Within r2SCAN meta-GGA, SrBiO(AsO₄) [P1̄, triclinic] (T/K = 300) is found to have a frequency below which heat is carried (50%) of 39 cm-1 and a frequency below which heat is carried (90%) of 147 cm-1. Within r2SCAN meta-GGA, Sc₃Rh₃Ga₈ [Immm, orthorhombic] is found to have a colour CIELAB (L*) of 77, a colour CIELAB (a*) of 0.00, a colour CIELAB (b*) of -1 and a colour CIELAB (C*) of 1. Within r2SCAN meta-GGA, Ca₄MgAu [C2/c, monoclinic] is found to have an electrons per atom (filled shells, Au 5d) of 9.8 and a band centre from the Fermi level (filled shells, Au 5d) of -4.94 eV. Substitutional Ga on the Sc site in B1 scandium monosulfide (1 in every 16 substituted) was studied in DFT (PBEsol), where its substitution energy equals 3.06 eV.